Calculations on hexagonal DyCuSn (space group P63/mmc) with r2SCAN (remark: 4f levels left out) yield an energy above hull of 52 meV/atom, a states at Fermi level of 0.27 per eV per atom, an unenhanced Sommerfeld coefficient of 1.95 mJ/(mol K²), a density of 8.83 g/cm³ and a formation energy with spin-orbit coupling of -0.628 eV/atom.
With r2SCAN+rVV10, we obtain for rhombohedral Ac4Ir2S (space group R-3m) an energy above hull of 0.0 meV/atom, a cohesive energy of 5.94 eV/atom, a states at Fermi level of 0.15 per eV per atom, an unenhanced Sommerfeld coefficient of 2.38 mJ/(mol K²), a density of 9.65 g/cm³ and a formation energy with spin-orbit coupling of -1.100 eV/atom.
With PBEsol+DMFT, we obtain for trigonal Co5Pd4Ni (space group P3m1) an electronic heat capacity coefficient γ of 260.1 mJ/(mol K²).
Calculations on hcp Pd with PBEsol+DMFT yield an electronic heat capacity coefficient γ of 7.896 mJ/(mol K²). In experiments on Pd (Fm-3m), the Sommerfeld coefficient is 9.57 mJ/(mol K²) (calorimetric, 99.999% pure, fit below 5 K).
With r2SCAN, we obtain for Ni2AuSn (space group Pmmn) an energy above hull of 76 meV/atom, a cohesive energy of 4.06 eV/atom, a states at Fermi level of 0.51 per eV per atom, an unenhanced Sommerfeld coefficient of 4.80 mJ/(mol K²), a density of 12.46 g/cm³ and a formation energy with spin-orbit coupling of -0.068 eV/atom.
With r2SCAN, we obtain for W57Nb12Si31 metallic glass (at.%) (remark: a learned potential made the glass) a states at Fermi level of 0.51 per eV per atom and a bare Sommerfeld coefficient of 1.4 ×10⁻⁴ k_B/K per atom.
With PBEsol+DMFT, we obtain for a (100)-oriented slab of FeGe2 (about 9 Å thick, with Sn for the outermost Ge) an electronic heat capacity coefficient γ of 20.793 mJ/(mol K²).
Calculations on monoclinic Ba3RhSn3 (space group C2/m) with r2SCAN yield an energy above hull of 64 meV/atom, a cohesive energy of 3.76 eV/atom, a states at Fermi level of 0.42 per eV per atom, an unenhanced Sommerfeld coefficient of 7.00 mJ/(mol K²), a density of 6.04 g/cm³ and a formation energy with spin-orbit coupling of -0.710 eV/atom.